Computed values

Hf$_{2}$LaNaO$_{6}$ (No. 225); MACE-MPA-0 (machine-learned potential); cell volume V (Z = 4): 552.4 Å³
SnZrPb$_{2}$O$_{6}$ (No. 8); MACE-MPA-0 (machine-learned potential); cell volume V: 296.3 Å³; number of atoms in the cell: 20
antifluorite Li$_{2}$Te; DFT (PBEsol); unit cell volume: 268.0 Å³; number of formula units Z: 4
NH4AlGeO4 (Pna21); DFT (r2SCAN); volume of the conventional unit cell (44 atoms): 451.4 Å³
Sn2S (Imma); DFT (r2SCAN); unit cell volume: 417.1 Å³; number of atoms in the cell: 12; volume per atom: 34.76 Å³
NaCl-type YS; WC; unit-cell volume (Z = 4): 163.2 Å³
Rh$_{2}$Pb$_{2}$O$_{5}$ (No. 123); DFT (PBE); unit cell volume (9 atoms): 126.8 Å³
InPt$_{7}$ (No. 225); revTPSS; conventional cell volume (32 atoms): 494.4 Å³; volume per atom: 15.45 Å³
ordered Sn$_{2}$HgS$_{1.5}$Te$_{1.5}$ (No. 6); DFT (PBEsol); cell volume V (12 atoms): 343.6 Å³
GaCu2Ag (P4/mmm); PET-OMat-S (machine-learned potential); cell volume V (4 atoms): 56.90 Å³
Sc$_{2}$Te$_{2}$Se (No. 119); DFT (PBE); volume of the unit cell (10 atoms): 302.5 Å³
TaVC2 (P63mc); PET-MAD-S 1.6 (machine-learned potential); unit cell volume: 97.08 Å³; number of formula units Z: 2; volume per atom: 12.13 Å³
In$_{3}$VNb$_{2}$Hf$_{6}$ (No. 65); optPBE-vdW; unit cell volume: 500.3 Å³; number of formula units Z: 2
SnPd$_{2}$Ag (No. 216); DFT (LDA); volume of the unit cell (Z = 4): 254.9 Å³
zinc blende NbN (No. 216); PW91; unit-cell volume: 110.3 Å³; number of formula units Z: 4; volume per atom: 13.79 Å³
chalcopyrite GaCuS$_{2}$; revPBE+D3; unit-cell volume (16 atoms): 291.0 Å³; volume per atom: 18.19 Å³
Ga$_{5}$Mg (No. 189); DFT (PBEsol); volume of the conventional unit cell: 108.5 Å³; number of formula units Z: 1
Er$_{5}$P$_{4}$S (No. 87); DFT (r2SCAN); unit cell volume (20 atoms): 432.8 Å³
Al$_{5}$NAs$_{4}$ (No. 160); BEEF-vdW; unit cell volume (hexagonal axes, 30 atoms): 628.2 Å³
Ir$_{3}$PSe$_{4}$ (No. 9); HSE06+D3; volume of the conventional unit cell: 544.6 Å³; number of formula units Z: 4
ReMo$_{3}$S$_{4}$Te$_{4}$ (No. 6); r²SCAN+D3(BJ); conventional cell volume (Z = 1): 255.7 Å³
Sr$_{2}$BO$_{3}$Br (No. 150); LAK; unit-cell volume: 158.0 Å³; number of atoms in the cell: 7
NbTe$_{4}$ (No. 124); DFT (PBEsol); unit cell volume (10 atoms): 285.7 Å³
CdPb$_{4}$S$_{3}$Se$_{2}$ (No. 107); r²SCAN+SOC; volume of the conventional unit cell: 532.0 Å³; number of atoms in the cell: 20